| formula | space group | case | method | atomic volume [A^3/atom] |
|---|---|---|---|---|
| Al3P2Bi | P-4m2 | - | DFT-r2SCAN | 23.9 |
| MgTiAg4 | Cmmm | -0.75% uniaxial strain along [100] | MACE-MPA-0 (machine-learned potential) | 17.8 |